Calculated properties

At the r2SCAN+U level, hollandite-type RbCr4O8 shows a cell volume V of 285.7 Å³ and a number of atoms in the cell of 26.
According to GGA-PBEsol, LaFeC2 [Cc] has a conventional cell volume of 212.3 Å³ and a number of atoms in the cell of 16.
At the GGA-PBEsol level, In5PAs4 [R3m] shows a volume of the conventional unit cell (hexagonal axes) of 829.9 Å³ and a number of formula units Z of 3.
According to r²SCAN, TiNb2N4 [Cmcm] has a volume of the conventional unit cell (28 atoms) of 296.5 Å³ and a volume per atom of 10.59 Å³.
At the SevenNet-l3i5 (machine-learned potential) level, orthorhombic TiMoSi2 [Pmm2, #25] (remark: doubtful: it relaxed to a cell whose proportions differ from the given one's by over 8%) shows a cell volume V (4 atoms) of 58.61 Å³.
At the MACE-MPA-0 (machine-learned potential) level, rhombohedral LiAgBi2O6 [R32, #155] shows a unit-cell volume (hexagonal axes) of 408.0 Å³, a number of formula units Z of 3 and a volume per atom of 13.60 Å³.
According to GGA-PBEsol, In2Ga3N5 [R3m] has a unit cell volume (hexagonal axes) of 389.5 Å³, a number of atoms in the cell of 30 and a volume per atom of 12.98 Å³.
According to r²SCAN, skutterudite-type NiSb3 has a conventional cell volume of 775.4 Å³ and a number of formula units Z of 8.
According to GGA-PBEsol, Cu3AgGa2Al2Te8 [C2] has a unit cell volume of 881.9 Å³ and a number of formula units Z of 2.
At the r2SCANh level, Bi5Ti2Ta15Nb2O54 [P1] shows a cell volume (78 atoms) of 971.1 Å³.
According to r2SCAN+rVV10, rock salt magnesium sulphide has a conventional cell volume (8 atoms) of 139.8 Å³.
At the r2SCAN+rVV10 level, tetragonal La2NiCuC [P4/mmm, #123] shows a unit cell volume of 101.6 Å³ and a number of atoms in the cell of 5.
According to GGA-PBEsol, orthorhombic PtPd5Si3 [Amm2, #38] has a cell volume V (Z = 2) of 251.7 Å³.
According to GGA-PBEsol, Bi2Sb2P3I3 [Cm] has a conventional cell volume of 609.7 Å³, a number of formula units Z of 2 and a volume per atom of 30.48 Å³.
At the GGA-PBEsol level, tetragonal AgMn2GaTe4 [I-42m, #121] (remark: not the ground state) shows a unit cell volume (Z = 2) of 477.5 Å³ and a volume per atom of 29.84 Å³.
According to PET-OMAD-S+D3(BJ) (machine-learned potential), In2SiS [P-4m2] has a volume of the conventional unit cell (4 atoms) of 104.0 Å³ and a volume per atom of 25.99 Å³.
According to r²SCAN, cubic In24Sn5 [I-43m, #217] has a volume of the unit cell of 1563 Å³ and a number of formula units Z of 2.
According to r2SCAN+rVV10, tetragonal Cd2GeSiAs4 [I-4, #82] has a conventional cell volume of 388.6 Å³, a number of formula units Z of 2 and a volume per atom of 24.29 Å³.
According to rev-vdW-DF2, orthorhombic Cd2Sn4SeS5 [Amm2, #38] has a cell volume V of 574.6 Å³ and a number of formula units Z of 2.
At the GGA-PBEsol level, monoclinic ordered In0.5Ga0.5S [P2_1/m, #11] shows a unit cell volume of 213.7 Å³, a number of atoms in the cell of 8 and a volume per atom of 26.71 Å³.
According to r2SCANh, La3Ga5O12 [Ia-3d] has a conventional cell volume (Z = 8) of 2016 Å³.
At the r²SCAN level, cubic LiScCuGa [F-43m, #216] shows a unit cell volume of 240.2 Å³ and a number of formula units Z of 4.
At the GGA-PBEsol level, orthorhombic Ge2SnS3 [Pmmn, #59] shows a unit-cell volume of 253.7 Å³ and a number of formula units Z of 2.
At the r²SCAN level, hexagonal La3O5 [P6_3/mcm, #193] shows a volume of the conventional unit cell of 238.9 Å³ and a number of atoms in the cell of 16.